Calculated properties

MgNi2O4 (C2/m) by r2SCAN+U => theoretical direct band gap deformation potential ∂E_g,dir/∂ln V 0.87 eV, normalized volume derivative of the magnetic moment, (V/M)(dM/dV) 0.49, K 181 GPa
FeScIn₂O₆ (R3) by r2SCAN+U => theoretical direct band gap deformation potential ∂E_g,dir/∂ln V -0.75 eV, normalized volume derivative of the magnetic moment, (V/M)(dM/dV) 0.03, K 183 GPa